SrPd(SeO3)2 [C2/c] / r2SCAN / formation energy: -1.39 eV per atom
Pa1 Sr2 Te6 Tl3 [C2/m] / r2SCAN+rVV10 / formation energy: -1.11 eV per atom